r2SCAN predicts that tetragonal CuRh₄Zr₅ [P4/mmm, no. 123] has an energy above hull of 67 meV/atom, a cohesive energy of 6.08 eV/atom, a states at Fermi level of 0.86 per eV per atom, an unenhanced Sommerfeld coefficient of 20.3 mJ/(mol K²) and a density of 8.80 g/cm³.

r2SCAN gives orthorhombic Ga₂MgSc [Cmcm, no. 63] an energy above hull of 47 meV/atom, a cohesive energy of 3.30 eV/atom, a states at Fermi level of 0.41 per eV per atom, an unenhanced Sommerfeld coefficient of 3.88 mJ/(mol K²) and a density of 4.46 g/cm³.

r2SCAN gives rhombohedral Ni₁₆MgCa₂ [R3m, no. 160] an energy above hull of 16 meV/atom, a cohesive energy of 4.29 eV/atom, a states at Fermi level of 0.99 per eV per atom, an unenhanced Sommerfeld coefficient of 44.3 mJ/(mol K²) and a density of 7.24 g/cm³.

r2SCAN gives tetragonal Sn₃Pt₄La₂As [P4̄m2, no. 115] an energy above hull of 109 meV/atom, a cohesive energy of 5.27 eV/atom, a states at Fermi level of 0.62 per eV per atom, an unenhanced Sommerfeld coefficient of 14.5 mJ/(mol K²), a density of 11.14 g/cm³ and a formation energy with spin-orbit coupling of -0.926 eV/atom.

r2SCAN+rVV10 gives rhombohedral GaBa [R3̄m, no. 166] an energy above hull of 18 meV/atom, a cohesive energy of 3.11 eV/atom, a states at Fermi level of 0.31 per eV per atom, an unenhanced Sommerfeld coefficient of 1.44 mJ/(mol K²) and a density of 4.46 g/cm³.

r2SCAN predicts that tetragonal Al₄Rh₅V [P4/mmm, no. 123] has an energy above hull of 19 meV/atom, a cohesive energy of 5.63 eV/atom, a states at Fermi level of 0.36 per eV per atom, an unenhanced Sommerfeld coefficient of 8.4 mJ/(mol K²) and a density of 8.39 g/cm³.

r2SCAN predicts that Ca2MnIr3Si4 [P-4m2] has an energy above hull of 76 meV/atom, a cohesive energy of 5.56 eV/atom, a states at Fermi level of 0.50 per eV per atom, an unenhanced Sommerfeld coefficient of 11.8 mJ/(mol K²), a density of 8.15 g/cm³ and a formation energy with spin-orbit coupling of -0.813 eV/atom.

r2SCAN gives PdPt6Cu [Fm-3m] an energy above hull of 3 meV/atom, a cohesive energy of 5.35 eV/atom, a states at Fermi level of 1.17 per eV per atom, an unenhanced Sommerfeld coefficient of 22.16 mJ/(mol K²), a density of 18.82 g/cm³ and a formation energy with spin-orbit coupling of -0.081 eV/atom.

r2SCAN gives orthorhombic RhFe₅Ti₆ [Cmmm, no. 65] an energy above hull of 10 meV/atom, a cohesive energy of 5.07 eV/atom, a states at Fermi level of 0.44 per eV per atom, an unenhanced Sommerfeld coefficient of 12.4 mJ/(mol K²) and a density of 6.92 g/cm³.

r2SCAN gives cubic Ga₃RuY [Pm3̄m, no. 221] an energy above hull of 12 meV/atom, a cohesive energy of 4.42 eV/atom, a states at Fermi level of 0.33 per eV per atom, an unenhanced Sommerfeld coefficient of 3.95 mJ/(mol K²) and a density of 7.63 g/cm³.

r2SCAN+rVV10 predicts that trigonal Ta₃Te₂S₄ [P3m1, no. 156] has an energy above hull of 118 meV/atom, a cohesive energy of 5.58 eV/atom, a states at Fermi level of 0.62 per eV per atom, an unenhanced Sommerfeld coefficient of 13.05 mJ/(mol K²), a density of 7.66 g/cm³ and a formation energy with spin-orbit coupling of -0.876 eV/atom.

r2SCAN predicts that TiPd4Au5 [P-1] has an energy above hull of 36 meV/atom, a cohesive energy of 4.10 eV/atom, a states at Fermi level of 0.50 per eV per atom, an unenhanced Sommerfeld coefficient of 11.7 mJ/(mol K²), a density of 14.97 g/cm³ and a formation energy with spin-orbit coupling of -0.294 eV/atom.